Computed values

Formula; Symmetry; Functional; Result
Ca2 Li1 Si3; Fmmm; r2SCAN meta-GGA; "conventional cell volume 1020 Å³; number of formula units Z 8"
CuHg2GaTe4; I-42m; r2SCAN+D3(BJ)-ATM; "conventional cell volume 492.0 Å³; number of formula units Z 2"
Ge1 Si7; Pmm2; SevenNet-l3i5 (machine-learned potential); "conventional cell volume 166.5 Å³; number of formula units Z 1"
Ag5 Si1; Amm2; GGA-PBEsol; "conventional cell volume 194.8 Å³; number of atoms in the cell 12; volume per atom 16.24 Å³"